monoclinic BeB3O5F (Pc)
functional: r2SCAN
density: 2.96 g/cc
cohesive energy per atom: 6.47 eV per atom

triclinic ordered Lu2W1.5Mo1.5O12 (P1)
functional: r2SCAN
density: 7.24 g/cc
signed distance to the hull of all other phases (positive above): 1 meV per atom
cohesive energy per atom: 6.48 eV per atom

double perovskite Ba2CoMoO6
functional: r2SCAN
density: 6.62 g/cc
cohesive energy per atom: 5.66 eV per atom

cubic CaPtBe (P213)
functional: r2SCAN
density: 7.10 g/cc
signed distance to the hull of all other phases (positive above): 82 meV per atom
cohesive energy per atom: 4.56 eV per atom
electronic density of states at the Fermi level N(EF): 0.37 per eV per atom

monoclinic Sr3Ge2N2 (P21/m)
functional: PBEsol
density: 4.77 g/cc
electronic density of states at the Fermi level N(EF): 0.16 per eV per atom

hexagonal Rb2Pt3Te4 (P63/mmc)
functional: r2SCAN+rVV10
density: 6.97 g/cc
cohesive energy per atom: 3.98 eV per atom

MgHfF6 (R-3)
functional: r2SCAN
density: 4.32 g/cc
signed distance to the hull of all other phases (positive above): -12 meV per atom
cohesive energy per atom: 5.67 eV per atom

hexagonal SrAgBi (P63/mmc)
functional: PBE
density: 7.23 g/cc
signed distance to the hull of all other phases (positive above): -56 meV per atom
cohesive energy per atom: 2.84 eV per atom
electronic density of states at the Fermi level N(EF): 0.04 per eV per atom

lithium niobite (LiNbO2)
functional: r2SCAN
density: 5.75 g/cc

Na3MoO3N (Pmn21)
functional: PBE
density: 2.87 g/cc
signed distance to the hull of all other phases (positive above): -51 meV per atom
cohesive energy per atom: 4.61 eV per atom

Y2O2(CN2) (P-3m1)
functional: r2SCAN+D4
density: 4.29 g/cc
signed distance to the hull of all other phases (positive above): -66 meV per atom

orthorhombic Ba5Ti3O11 (Amm2)
functional: r2SCAN
density: 5.96 g/cc
signed distance to the hull of all other phases (positive above): 10 meV per atom
cohesive energy per atom: 6.23 eV per atom

tetragonal LaThBe4B4 (P4/mmm)
functional: r2SCAN
density: 6.30 g/cc
signed distance to the hull of all other phases (positive above): 252 meV per atom
cohesive energy per atom: 5.13 eV per atom
electronic density of states at the Fermi level N(EF): 0.18 per eV per atom

rhombohedral TlBiCd3Te5 (R3m)
functional: r2SCAN+rVV10
density: 6.57 g/cc
cohesive energy per atom: 2.55 eV per atom

monoclinic LiLaSiO4 (P21/c)
functional: r2SCAN
density: 4.56 g/cc
signed distance to the hull of all other phases (positive above): 6 meV per atom
cohesive energy per atom: 6.30 eV per atom

hexagonal Gd(NH2)3 (P63/m)
functional: r2SCAN+rVV10
density: 4.41 g/cc
signed distance to the hull of all other phases (positive above): 74 meV per atom
cohesive energy per atom: 3.86 eV per atom

Sr2Cu3O4Cl2 (I4/mmm)
functional: r2SCAN
density: 4.39 g/cc
signed distance to the hull of all other phases (positive above): 19 meV per atom
cohesive energy per atom: 4.43 eV per atom

orthorhombic KH2PO4 (Fdd2)
functional: r2SCAN
density: 2.33 g/cc
signed distance to the hull of all other phases (positive above): -23 meV per atom
cohesive energy per atom: 4.50 eV per atom
lab value: KH2PO4 (tetragonal, I-42d): density 2.338 g/cm³ (specific gravity)

trigonal Mg2ScAlSe5 (P3m1)
functional: r2SCAN+rVV10
density: 4.20 g/cc
signed distance to the hull of all other phases (positive above): 18 meV per atom
cohesive energy per atom: 4.26 eV per atom

spinel MgIn2Se4
functional: r2SCAN+rVV10
density: 5.26 g/cc
signed distance to the hull of all other phases (positive above): 10 meV per atom
cohesive energy per atom: 3.47 eV per atom

rhombohedral Rb2Fe2OCl6 (R-3m)
functional: r2SCAN+U
density: 2.20 g/cc

tetragonal ZrV2H5 (I41/amd)
functional: r2SCAN
density: 5.34 g/cc
signed distance to the hull of all other phases (positive above): 144 meV per atom
cohesive energy per atom: 3.60 eV per atom
electronic density of states at the Fermi level N(EF): 0.52 per eV per atom

Sc2AlSi2 (P4/mbm)
functional: r2SCAN+rVV10
density: 3.34 g/cc
signed distance to the hull of all other phases (positive above): -26 meV per atom
cohesive energy per atom: 5.12 eV per atom
electronic density of states at the Fermi level N(EF): 0.31 per eV per atom

cubic Cs2AgBiBr6 (Fm-3m)
functional: r2SCAN+rVV10
density: 4.97 g/cc
signed distance to the hull of all other phases (positive above): -5 meV per atom
cohesive energy per atom: 2.92 eV per atom